rhombohedral Sc2Pd4GaSn in R-3m by DFT (r2SCAN) => absorptive part of the interband relative permittivity at 0.5 eV 61, absorptive part of the interband relative permittivity at 0.75 eV 37, absorptive part of the interband relative permittivity at 1 eV 27, absorptive part of the interband relative permittivity at 1.25 eV 15, absorptive part of the interband relative permittivity at 1.5 eV 24, absorptive part of the interband relative permittivity at 2 eV 7.7
tetragonal La2Cu3SnGe4 in P-4m2 by DFT (r2SCAN) => absorptive part of the interband relative permittivity at 0.5 eV 68, absorptive part of the interband relative permittivity at 0.75 eV 43, absorptive part of the interband relative permittivity at 1 eV 37, absorptive part of the interband relative permittivity at 1.25 eV 35, absorptive part of the interband relative permittivity at 1.5 eV 30, absorptive part of the interband relative permittivity at 2 eV 24
tetragonal TiIr in P4/mmm by DFT (r2SCAN) => absorptive part of the interband relative permittivity at 3 eV 24, absorptive part of the interband relative permittivity at 5 eV 15
monoclinic LaMg9Ga3 in C2/m by DFT (r2SCAN) => absorptive part of the interband relative permittivity at 0.5 eV 107, absorptive part of the interband relative permittivity at 0.75 eV 76, absorptive part of the interband relative permittivity at 1 eV 64, absorptive part of the interband relative permittivity at 1.25 eV 51, absorptive part of the interband relative permittivity at 1.5 eV 40, absorptive part of the interband relative permittivity at 2 eV 23
orthorhombic BaPdGe3 in Cmcm by DFT (r2SCAN) => absorptive part of the interband relative permittivity at 0.5 eV 69, absorptive part of the interband relative permittivity at 0.75 eV 45, absorptive part of the interband relative permittivity at 1 eV 30, absorptive part of the interband relative permittivity at 1.25 eV 24, absorptive part of the interband relative permittivity at 1.5 eV 17, absorptive part of the interband relative permittivity at 2 eV 14
orthorhombic CaMgPd in Pnma by DFT (r2SCAN) => absorptive part of the interband relative permittivity at 0.5 eV 71, absorptive part of the interband relative permittivity at 0.75 eV 53, absorptive part of the interband relative permittivity at 1 eV 33, absorptive part of the interband relative permittivity at 1.25 eV 24, absorptive part of the interband relative permittivity at 1.5 eV 22, absorptive part of the interband relative permittivity at 2 eV 10
tetragonal SrMg2RuGa in P4/mmm by DFT (r2SCAN) => absorptive part of the interband relative permittivity at 0.5 eV 8.3, absorptive part of the interband relative permittivity at 0.75 eV 3.9, absorptive part of the interband relative permittivity at 1 eV 4.5, absorptive part of the interband relative permittivity at 1.25 eV 6.2, absorptive part of the interband relative permittivity at 1.5 eV 5.5, absorptive part of the interband relative permittivity at 2 eV 11
HfTaIr2 in P4/mmm by DFT (r2SCAN) => absorptive part of the interband relative permittivity at 3 eV 21, absorptive part of the interband relative permittivity at 5 eV 14
hexagonal YTiC2 in P63/mmc by DFT (r2SCAN) => absorptive part of the interband relative permittivity at 0.5 eV 11, absorptive part of the interband relative permittivity at 0.75 eV 8.0, absorptive part of the interband relative permittivity at 1 eV 6.6, absorptive part of the interband relative permittivity at 1.25 eV 6.3, absorptive part of the interband relative permittivity at 1.5 eV 11, absorptive part of the interband relative permittivity at 2 eV 7.8
tetragonal NbNi15Ge4 in P4/mmm by DFT (r2SCAN) => absorptive part of the interband relative permittivity at 3 eV 14, absorptive part of the interband relative permittivity at 5 eV 8.5
hexagonal ScAuZn in P-62m by DFT (r2SCAN) => absorptive part of the interband relative permittivity at 3 eV 10, absorptive part of the interband relative permittivity at 5 eV 7.7
orthorhombic MgPt4 in Imma by DFT (r2SCAN) => absorptive part of the interband relative permittivity at 3 eV 13, absorptive part of the interband relative permittivity at 5 eV 5.2
orthorhombic CaMg2Pd in Cmcm by DFT (r2SCAN) => absorptive part of the interband relative permittivity at 3 eV 5.6, absorptive part of the interband relative permittivity at 5 eV 2.8
orthorhombic W7Mo5 in Cmmm by DFT (r2SCAN) => absorptive part of the interband relative permittivity at 0.5 eV 23, absorptive part of the interband relative permittivity at 0.75 eV 26, absorptive part of the interband relative permittivity at 1 eV 21, absorptive part of the interband relative permittivity at 1.25 eV 18, absorptive part of the interband relative permittivity at 1.5 eV 20, absorptive part of the interband relative permittivity at 2 eV 29
rhombohedral InHfSe2 in R3m by r²SCAN+rVV10 => absorptive part of the interband relative permittivity at 0.5 eV 16, absorptive part of the interband relative permittivity at 0.75 eV 22, absorptive part of the interband relative permittivity at 1 eV 26, absorptive part of the interband relative permittivity at 1.25 eV 13, absorptive part of the interband relative permittivity at 1.5 eV 3.3, absorptive part of the interband relative permittivity at 2 eV 4.5
orthorhombic Sr2Au3Bi in Fmmm by DFT (r2SCAN) => absorptive part of the interband relative permittivity at 0.5 eV 8.7, absorptive part of the interband relative permittivity at 0.75 eV 23, absorptive part of the interband relative permittivity at 1 eV 24, absorptive part of the interband relative permittivity at 1.25 eV 21, absorptive part of the interband relative permittivity at 1.5 eV 24, absorptive part of the interband relative permittivity at 2 eV 11
tetragonal Fr4Pa3O10 in I4/mmm by DFT (r2SCAN) => absorptive part of the interband relative permittivity at 0.5 eV 1.9, absorptive part of the interband relative permittivity at 0.75 eV 1.4, absorptive part of the interband relative permittivity at 1 eV 0.98, absorptive part of the interband relative permittivity at 1.25 eV 0.45, absorptive part of the interband relative permittivity at 1.5 eV 0.67, absorptive part of the interband relative permittivity at 2 eV 0.53
Sc2Ni3P4 in P-4m2 by DFT (r2SCAN) => absorptive part of the interband relative permittivity at 3 eV 12, absorptive part of the interband relative permittivity at 5 eV 8.3
hexagonal TiRhGa in P-62m by DFT (r2SCAN) => absorptive part of the interband relative permittivity at 0.5 eV 24, absorptive part of the interband relative permittivity at 0.75 eV 36, absorptive part of the interband relative permittivity at 1 eV 33, absorptive part of the interband relative permittivity at 1.25 eV 29, absorptive part of the interband relative permittivity at 1.5 eV 28, absorptive part of the interband relative permittivity at 2 eV 30
hexagonal Gd2CBr in P63/mmc by DFT (r2SCAN) => absorptive part of the interband relative permittivity at 3 eV 7.9, absorptive part of the interband relative permittivity at 5 eV 5.1
cubic Y2ZnIn in Fm-3m by DFT (r2SCAN) => absorptive part of the interband relative permittivity at 3 eV 15, absorptive part of the interband relative permittivity at 5 eV 5.1
tetragonal VW5Al2 in P-4m2 by DFT (r2SCAN) => absorptive part of the interband relative permittivity at 3 eV 24, absorptive part of the interband relative permittivity at 5 eV 16
Ag8InGa4 in C2/m by DFT (r2SCAN) => absorptive part of the interband relative permittivity at 0.5 eV 136, absorptive part of the interband relative permittivity at 0.75 eV 89, absorptive part of the interband relative permittivity at 1 eV 53, absorptive part of the interband relative permittivity at 1.25 eV 32, absorptive part of the interband relative permittivity at 1.5 eV 24, absorptive part of the interband relative permittivity at 2 eV 16
tetragonal BaNi2In2 in P4/nmm by DFT (r2SCAN) => absorptive part of the interband relative permittivity at 0.5 eV 63, absorptive part of the interband relative permittivity at 0.75 eV 43, absorptive part of the interband relative permittivity at 1 eV 36, absorptive part of the interband relative permittivity at 1.25 eV 28, absorptive part of the interband relative permittivity at 1.5 eV 20, absorptive part of the interband relative permittivity at 2 eV 13
monoclinic Sc4GeTe2S in P2/m by DFT (r2SCAN) => absorptive part of the interband relative permittivity at 0.5 eV 12, absorptive part of the interband relative permittivity at 0.75 eV 7.0, absorptive part of the interband relative permittivity at 1 eV 4.7, absorptive part of the interband relative permittivity at 1.25 eV 8.9, absorptive part of the interband relative permittivity at 1.5 eV 13, absorptive part of the interband relative permittivity at 2 eV 11
ScPd5Ga2 in I4/mmm by DFT (r2SCAN) => absorptive part of the interband relative permittivity at 0.5 eV 27, absorptive part of the interband relative permittivity at 0.75 eV 42, absorptive part of the interband relative permittivity at 1 eV 30, absorptive part of the interband relative permittivity at 1.25 eV 31, absorptive part of the interband relative permittivity at 1.5 eV 21, absorptive part of the interband relative permittivity at 2 eV 22
tetragonal CaRuRhP2 in I-4m2 by DFT (r2SCAN) => absorptive part of the interband relative permittivity at 0.5 eV 28, absorptive part of the interband relative permittivity at 0.75 eV 29, absorptive part of the interband relative permittivity at 1 eV 23, absorptive part of the interband relative permittivity at 1.25 eV 17, absorptive part of the interband relative permittivity at 1.5 eV 17, absorptive part of the interband relative permittivity at 2 eV 16
PdPtAg4 in Pmmm by DFT (r2SCAN) => absorptive part of the interband relative permittivity at 3 eV 9.0, absorptive part of the interband relative permittivity at 5 eV 4.4
monoclinic ScCuZn3 in P21/m by DFT (r2SCAN) => absorptive part of the interband relative permittivity at 3 eV 14, absorptive part of the interband relative permittivity at 5 eV 6.6
La3PTe2 in C2/m by r²SCAN+rVV10 => absorptive part of the interband relative permittivity at 0.5 eV 18, absorptive part of the interband relative permittivity at 0.75 eV 22, absorptive part of the interband relative permittivity at 1 eV 8.1, absorptive part of the interband relative permittivity at 1.25 eV 3.5, absorptive part of the interband relative permittivity at 1.5 eV 2.0, absorptive part of the interband relative permittivity at 2 eV 1.7
tetragonal BaCu2Sn2 in P4/nmm by DFT (r2SCAN) => absorptive part of the interband relative permittivity at 0.5 eV 36, absorptive part of the interband relative permittivity at 0.75 eV 23, absorptive part of the interband relative permittivity at 1 eV 19, absorptive part of the interband relative permittivity at 1.25 eV 22, absorptive part of the interband relative permittivity at 1.5 eV 18, absorptive part of the interband relative permittivity at 2 eV 8.6
tetragonal Mg2AgAu9 in P4/mmm by DFT (r2SCAN) => absorptive part of the interband relative permittivity at 0.5 eV 78, absorptive part of the interband relative permittivity at 0.75 eV 31, absorptive part of the interband relative permittivity at 1 eV 13, absorptive part of the interband relative permittivity at 1.25 eV 7.6, absorptive part of the interband relative permittivity at 1.5 eV 5.0, absorptive part of the interband relative permittivity at 2 eV 3.9